Calculated properties

| Formula | Space group | Theory | Result |
|---|---|---|---|
| orthorhombic NbW₃S₈ | #25 | GFN1-xTB (tight binding) | cell volume V (Z = 1) 202.6 Å³ |
| orthorhombic Zr₂Be₃Si | #59 | r2SCAN | cell volume V (Z = 2) 169.2 Å³; volume per atom 14.10 Å³ |